First-principles data

compound, space group, functional, remark, result, measured
Tl2UI4F2, C2/m, r2SCAN+U, -, energy above the hull (EAH) 62 meV atom⁻¹; density 6.10 g/cm³, -
Pb3P4O13, "P-1, No. 2", DFT (r2SCAN), -, energy above the hull (EAH) 0.0 meV atom⁻¹; atomization energy per atom 5.11 eV atom⁻¹; density 5.70 g/cm³; SOC-corrected formation energy -2.107 eV atom⁻¹, -
Rb2Hg3Te4, "Pbcn, No. 60", r2SCAN+rVV10, -, energy above the hull (EAH) 0.0 meV atom⁻¹; atomization energy per atom 2.15 eV atom⁻¹; density 6.64 g/cm³; SOC-corrected formation energy -0.610 eV atom⁻¹, -
KNa3Cu2As2, "Pm, No. 6", DFT (r2SCAN), -, energy above the hull (EAH) 24 meV atom⁻¹; atomization energy per atom 2.64 eV atom⁻¹; density 3.54 g/cm³, -
KTaSBr4, C2, r2SCAN+rVV10, -, energy above the hull (EAH) 24 meV atom⁻¹; atomization energy per atom 3.92 eV atom⁻¹; density 4.56 g/cm³; SOC-corrected formation energy -1.307 eV atom⁻¹, -
SrCuH2F8, P-1, DFT (r2SCAN), -, energy above the hull (EAH) 26 meV atom⁻¹; atomization energy per atom 3.62 eV atom⁻¹; density 3.66 g/cm³, -
Ag2SiAs2, "I-42d, No. 122", DFT (r2SCAN), -, energy above the hull (EAH) 56 meV atom⁻¹; atomization energy per atom 3.24 eV atom⁻¹; density 6.35 g/cm³, -
Na2GaPaS5, "Cmc2_1, No. 36", r2SCAN+rVV10, -, energy above the hull (EAH) 81 meV atom⁻¹; atomization energy per atom 4.44 eV atom⁻¹; density 3.96 g/cm³; SOC-corrected formation energy -1.392 eV atom⁻¹, -
AcGaHfO5, C2/c, DFT (r2SCAN), -, energy above the hull (EAH) 14 meV atom⁻¹; atomization energy per atom 6.64 eV atom⁻¹; density 8.02 g/cm³; SOC-corrected formation energy -3.272 eV atom⁻¹, -
LaO(OH) (lanthanum oxyhydroxide), "P2_1/m, No. 11", DFT (r2SCAN), -, energy above the hull (EAH) 0.0 meV atom⁻¹; atomization energy per atom 5.76 eV atom⁻¹; density 5.31 g/cm³, density = 5360 kg/m³ (monoclinic)
Tl2Hg3Br8, "C2/m, No. 12", r2SCAN+rVV10, -, energy above the hull (EAH) 46 meV atom⁻¹; atomization energy per atom 2.08 eV atom⁻¹; density 6.14 g/cm³; SOC-corrected formation energy -0.608 eV atom⁻¹, -
La2YRhO6, "P2_1/c, No. 14", DFT (r2SCAN), -, energy above the hull (EAH) 32 meV atom⁻¹; atomization energy per atom 6.50 eV atom⁻¹; density 6.82 g/cm³, -
Ra2N2Br, C2/c, r2SCAN+rVV10, -, energy above the hull (EAH) 0.0 meV atom⁻¹; atomization energy per atom 4.10 eV atom⁻¹; density 7.02 g/cm³; SOC-corrected formation energy -1.209 eV atom⁻¹, -
Ti3SeCl7, "P3, No. 143", r2SCAN+U+rVV10, -, energy above the hull (EAH) 10 meV atom⁻¹; density 3.00 g/cm³, -
AgCrP2Se6, "C2, No. 5", r2SCAN+rVV10, -, energy above the hull (EAH) 0.0 meV atom⁻¹; atomization energy per atom 3.38 eV atom⁻¹; density 4.96 g/cm³, -
Er(ClO4)3·H2O, P-1, DFT (r2SCAN), 4f levels left out, energy above the hull (EAH) 96 meV atom⁻¹; density 3.40 g/cm³, -